We ran HSEsol on Zr3ZnP (space group Cmcm, no. 63) (remark: doubtful: it relaxed to a cell whose proportions differ from the given one's by over 8%) and found that its unit cell volume (Z = 4) is 392.6 Å³.
We ran MACE-MPA-0 (machine-learned potential) on TiVMoRu (space group F-43m, no. 216) and found that its unit cell volume (Z = 4) is 232.0 Å³.
We ran PBEsol on SrMgPdAg (space group R3m, no. 160) and found that its unit cell volume (hexagonal axes) is 286.1 Å³ and its number of atoms in the cell is 12.
When Nb2IrPt5 (space group I4/mmm, no. 139) is calculated with HSE12s, the unit cell volume is 244.2 Å³ and the number of atoms in the cell is 16.
We ran PET-OMAD-S (machine-learned potential) on LaScCu4 (space group P6/mmm) (remark: doubtful: it relaxed to a cell whose proportions differ from the given one's by over 8%) and found that its unit cell volume (Z = 1) is 103.5 Å³.
When Tl4CdI6 (space group P4/mnc, no. 128) is calculated with HSE06+D3, the unit cell volume (22 atoms) is 775.3 Å³.
We ran r2SCAN on LiTlSe (space group P4/nmm, no. 129) and found that its unit cell volume is 146.6 Å³, its number of atoms in the cell is 6 and its volume per atom is 24.43 Å³.
When La2Ni4Sb2CN (space group C2/m, no. 12) is calculated with HSE03, the unit cell volume (Z = 2) is 329.5 Å³.
We ran rVV10 on Ti3Se2Te4 (space group P-6m2) and found that its unit cell volume is 244.6 Å³, its number of formula units Z is 1 and its volume per atom is 27.17 Å³.
When Rh2CrGa (space group I4/mmm, no. 139) is calculated with r2SCAN, the unit cell volume is 108.6 Å³, the number of formula units Z is 2 and the volume per atom is 13.57 Å³.
We ran r2SCAN+U on PbFeO2F (space group P4mm, no. 99) and found that its unit cell volume (Z = 1) is 70.30 Å³.
When Hf3Ti3Al2 (space group Pmmm, no. 47) is calculated with r2SCAN, the unit cell volume is 147.5 Å³ and the number of formula units Z is 1.